{"formula": "KS2Y", "sg": "P-3m1", "xc": "HSE06", "onset of strong absorption (10 per μm) [eV]": 4.251, "reflectance at 589 nm [%]": 13.84, "refractive index at 589 nm": 2.185, "extinction coefficient at 589 nm": 0.000, "refractive index at 193 nm": 2.462, "extinction coefficient at 193 nm": 0.790}
{"formula": "Bi2CuNaO2S2", "sg": "P-4m2", "xc": "evGW0@r2SCAN", "onset of strong absorption (10 per μm) [eV]": 2.779, "reflectance at 589 nm [%]": 26.90, "refractive index at 589 nm": 3.142, "extinction coefficient at 589 nm": 0.198, "refractive index at 193 nm": 2.232, "extinction coefficient at 193 nm": 2.123}
{"formula": "Sr2ZrTiO6", "sg": "P4/mmm", "case": "on the lattice of Ba2ZrTiO6", "xc": "TM", "onset of strong absorption (10 per μm) [eV]": 3.091, "reflectance at 589 nm [%]": 18.49, "refractive index at 589 nm": 2.509, "extinction coefficient at 589 nm": 0.002, "refractive index at 193 nm": 2.128, "extinction coefficient at 193 nm": 1.355}
{"formula": "CdGaSiN3", "sg": "Cc", "xc": "DD-r2SCANH", "onset of strong absorption (10 per μm) [eV]": 4.718, "reflectance at 589 nm [%]": 13.94, "refractive index at 589 nm": 2.192, "extinction coefficient at 589 nm": 0.000, "refractive index at 193 nm": 2.606, "extinction coefficient at 193 nm": 0.575}
{"formula": "F6MoP", "sg": "R-3", "xc": "r2SCAN", "onset of strong absorption (10 per μm) [eV]": 3.693, "reflectance at 589 nm [%]": 11.54, "refractive index at 589 nm": 2.029, "extinction coefficient at 589 nm": 0.000, "refractive index at 193 nm": 1.382, "extinction coefficient at 193 nm": 0.175}
{"formula": "Ag3O4P", "sg": "P-43n", "lab value": "refractive index 1.975 (cubic H2_1, at 589 nm)", "xc": "sX-LDA", "onset of strong absorption (10 per μm) [eV]": 4.953, "reflectance at 589 nm [%]": 10.20, "refractive index at 589 nm": 1.938, "extinction coefficient at 589 nm": 0.022, "refractive index at 193 nm": 2.331, "extinction coefficient at 193 nm": 0.479}
{"formula": "Br5HfITl2", "sg": "I4mm", "xc": "M11", "onset of strong absorption (10 per μm) [eV]": 8.757, "reflectance at 589 nm [%]": 7.996, "refractive index at 589 nm": 1.788, "extinction coefficient at 589 nm": 0.000, "refractive index at 193 nm": 1.994, "extinction coefficient at 193 nm": 0.000}
{"formula": "CaMgN3P", "sg": "Cm", "case": "(1+1) SL", "xc": "HSE06", "onset of strong absorption (10 per μm) [eV]": 5.283, "reflectance at 589 nm [%]": 11.90, "refractive index at 589 nm": 2.053, "extinction coefficient at 589 nm": 0.000, "refractive index at 193 nm": 2.634, "extinction coefficient at 193 nm": 0.641}
{"formula": "CuSe3ThTl", "sg": "Cmcm", "xc": "PBEsol", "onset of strong absorption (10 per μm) [eV]": 2.408, "reflectance at 589 nm [%]": 34.49, "refractive index at 589 nm": 3.842, "extinction coefficient at 589 nm": 0.122, "refractive index at 193 nm": 1.444, "extinction coefficient at 193 nm": 2.069}
{"formula": "AgS2Y", "sg": "R3m", "xc": "HSEsol", "onset of strong absorption (10 per μm) [eV]": 3.364, "reflectance at 589 nm [%]": 20.25, "refractive index at 589 nm": 2.636, "extinction coefficient at 589 nm": 0.000, "refractive index at 193 nm": 2.673, "extinction coefficient at 193 nm": 1.385}